Simulation summary

| compound | space group | case | theory | result | experiment |
|---|---|---|---|---|---|
| antifluorite Li2S | Fm-3m | - | GW (G0W0@PBEsol) | calculated min. direct gap 5.915 eV | - |
| Ag2InGa | P4/mmm | - | DFT-PBEsol | lowest optical-branch frequency at the BZ center (negative for an imaginary mode) 61.30 cm^-1 | - |
| LaYCoN3 | Imm2 | - | DFT-r2SCAN | volumetric mass density 6.66 g/cm3; E$_{hull}$ (compound itself excluded from the hull) 62 meV per atom; atomization energy per atom 5.65 eV per atom; density of states at the Fermi level 0.20 per eV per atom | - |
| Cr$_{2}$ZrWO$_{8}$ | P2, #3 | - | DFT-r2SCAN | largest local moment 2.36 μB; magnetisation μ$_{0M}$ 0.00 T; energy by which FM order is favored over the best competing order -3 meV per magnetic atom | - |
| NbBeH$_{7}$ | I4/mmm, #139 | - | DFT-r2SCAN | volumetric mass density 2.05 g/cm3; E$_{hull}$ (compound itself excluded from the hull) 152 meV per atom; atomization energy per atom 2.92 eV per atom | - |
| CsMo2SbO8 | Pccm | - | DFT-r2SCAN | V/N 16.4 A^3/atom | - |
| vacancy-ordered double perovskite cesium tellurium bromide | - | gap: HSE06 | the Bethe-Salpeter equation (on r²SCAN's bands) | E$_{b}$^BSE (lowest singlet exciton) 0.457 eV; E(first bright exciton) − E(S$_{1}$) 0.000 meV; total oscillator strength of the lowest bright exciton 1.06 per nm³; oscillator strength of the first bright exciton along its strongest polarization direction 1.1 per nm³; exciton singlet–triplet splitting 820.0 meV | - |
| manganese(III) hydroxide | P3, #143 | - | r²SCAN+rVV10 | volumetric mass density 3.42 g/cm3; E$_{hull}$ (compound itself excluded from the hull) 28 meV per atom; atomization energy per atom 4.15 eV per atom; density of states at the Fermi level 0.02 per eV per atom | - |
| Mn2O3 | Im-3 | double counting: following, kelvin: 600 | PBEsol+DMFT at 600 K, paramagnetic | DMFT gap in the paramagnetic phase 0.0 eV; largest PM-state long-lived site magnetic moment along one axis calculated with DMFT 4.9 μB; largest instantaneous local magnetic moment along one axis from DMFT 4.92 μB | Mn2O3 (ζ, perovskite, P-1): band gap 0.45 eV (direct) |
| lithium orthogermanate | P-43m, #215 | - | DFT-r2SCAN | volumetric mass density 3.36 g/cm3; E$_{hull}$ (compound itself excluded from the hull) 136 meV per atom; atomization energy per atom 4.41 eV per atom | - |
| Ca$_{5}$Rh$_{6}$Sb$_{6}$ | Im-3m, #229 | - | a learned potential, quasi-harmonic to first order, on a structure that the potential relaxed and DFT didn't | mean linear thermal expansivity at 300 K calculated with a machine-learned force field (MLFF) 11.2 10⁻⁶/K; average linear CTE (300–1000 K, MLIP) 11.6 10⁻⁶/K; Grüneisen parameter γ at 300 K (MLIP) 1.60; MLIP-predicted isochoric thermal pressure coefficient at 300 K 2.97 MPa/K; linear thermal expansion coefficient along the a axis at 300 K from a machine-learning potential 11.2 10⁻⁶/K; α$_{b}$ (300 K, MLIP) 11.2 10⁻⁶/K | - |
| double perovskite Cs2AgInBr6 | Fm-3m | - | WC | V/N 32.9 A^3/atom | - |